Computed values

Formula; Symmetry; Theory; Result
BaU2Te6; Amm2; DFT (PBE); "volume of the unit cell 1242 Å³; number of atoms in the cell 36"
Cd2SeTe; P3m1; PBE0+SOC; "unit cell volume 128.0 Å³; number of atoms in the cell 4; volume per atom 32.01 Å³"
LaRu2GeP; I4mm; PET-OMat-S (machine-learned potential); "unit-cell volume 180.7 Å³; number of formula units Z 2"
Se2S; C2; MACE-MPA-0+D3(BJ) (machine-learned potential); "volume of the conventional unit cell 166.7 Å³; number of formula units Z 2; volume per atom 27.79 Å³"
CdGa4Sb4S; R3m; r2SCAN+rVV10; cell volume V (hexagonal axes, Z = 3) 834.3 Å³
CaY2Au2AgIn3; Cm; r2SCAN meta-GGA; "volume of the unit cell (Z = 4) 831.0 Å³; volume per atom 23.08 Å³"
3R-NbS2; R3m; HSE06+D3(BJ); "volume of the conventional unit cell (hexagonal axes) 162.9 Å³; number of atoms in the cell 9"
CsRbNi12In14; R3m; r2SCAN+rVV10; "unit-cell volume (hexagonal axes) 1681 Å³; number of formula units Z 3"
V5TaSiC3; P3m1; DFT (PBEsol); cell volume V (10 atoms) 116.6 Å³
magnesium boron nitride (Mg3BN3); P63/m; MACE-MPA-0 (machine-learned potential); conventional cell volume (14 atoms) 143.9 Å³
simple cubic germanium; Pm-3m; r2SCAN meta-GGA; "cell volume V 19.17 Å³; number of atoms in the cell 1; volume per atom 19.17 Å³"
La2YLuO6; P21/c; DFT (PBEsol); "unit cell volume (Z = 2) 293.1 Å³; volume per atom 14.66 Å³"
ZrSeTe; P-3m1; optB88-vdW; "unit cell volume 173.2 Å³; number of atoms in the cell 6"
zinc metastannate (ZnSnO3); R32; rigid-ion Morse (force field); "cell volume (hexagonal axes, 30 atoms) 334.3 Å³; volume per atom 11.14 Å³"
KVCl3; P63/mmc; r2SCAN+U+rVV10; volume of the unit cell (Z = 2) 243.4 Å³
Ge3N4; I-43d; DFT-LDA; "unit cell volume (28 atoms) 304.7 Å³; volume per atom 10.88 Å³"
BaMgAg2In; I-4m2; PET-MAD-S 1.6 (machine-learned potential); "cell volume V 263.8 Å³; number of formula units Z 2"
Hf3Pt2Si3; Cmcm; r2SCAN meta-GGA; "unit cell volume 525.4 Å³; number of formula units Z 4"
Li2SrNi2P2; R-3m; r2SCAN meta-GGA; conventional cell volume (hexagonal axes, Z = 3) 329.1 Å³
MnCoNi4Al4; P4mm; DFT (PBE); volume of the unit cell (10 atoms) 120.7 Å³
L12 TaRh3; -; optB88-vdW; "volume of the conventional unit cell (Z = 1) 58.88 Å³; volume per atom 14.72 Å³"
BaSiCO; P3m1; DFT-LDA; "conventional cell volume (Z = 1) 70.32 Å³; volume per atom 17.58 Å³"
Cd2SO; P4/mmm; r2SCAN meta-GGA; cell volume V (Z = 1) 67.08 Å³
InAl2PAs2; I-4m2; DFT-LDA; cell volume (12 atoms) 277.2 Å³